DFT results

crystal & symmetry & functional & result \\
\hline
ZrVGe & P4/nmm & PET-OMAD-S (machine-learned potential) & volume of the unit cell (6 atoms) 98.59 Å³; volume per atom 16.43 Å³ \\
Hg$_{8}$Tl & I4/mmm & r2SCAN+rVV10 & unit cell volume 461.0 Å³; number of atoms in the cell 18; volume per atom 25.61 Å³ \\